Simulation summary

formula & space group & method & mean distance from Pt to its 12 nearest neighbours [Å] \\
\hline
Nb2Ir3Pt3 & Fmmm, No. 69 & r2SCAN meta-GGA & 2.782 \\